First-principles data

FeSbS [P21/c], 57Fe Mössbauer spectrum
functional: r²SCAN
isomer shift at Fe nuclei relative to bcc Fe: 0.32 mm/s
Fe Mössbauer ΔE_Q: -0.85 mm/s
main component V_zz of the EFG tensor at Fe: -5.04 ×10²¹ V/m²
EFG asymmetry parameter η at the Fe site: 0.21